{"compound": "cesium lithium iodide Cs₃Li₂I₅", "space_group": "Imm2", "method": "r²SCAN+rVV10", "electrons per atom (filled shells, Cs 5p)": 6.0, "band centre from the valence band top (filled shells, Cs 5p) [eV]": -7.53, "electrons per atom (filled shells, I 5p)": 5.7, "band centre from the valence band top (filled shells, I 5p) [eV]": -1.06}
{"compound": "strontium lanthanum oxide Sr₂₁La₆O₂₆", "space_group": "I4/mmm", "method": "r²SCAN", "magnetic moment [μB per atom]": 0.00}